{"compound": "cubic CsCdCl3", "space_group": "Pm-3m", "method": "PET-OMAD-S (machine-learned potential)", "cell volume (Z = 1) [Å³]": 141.1}
{"compound": "Cu₂I₄Mn", "space_group": "I4̄2m, #121", "method": "PBEsol", "cell volume [Å³]": 423.2, "number of formula units Z": 2}
{"compound": "PSb₃Sn₂Zn₂", "space_group": "C2, #5", "method": "HSE06", "cell volume [Å³]": 467.3, "number of formula units Z": 2}
{"compound": "O₆PbSrZr₂", "space_group": "Amm2, #38", "method": "MACE-MPA-0 (machine-learned potential)", "cell volume [Å³]": 301.3, "number of atoms in the cell": 20}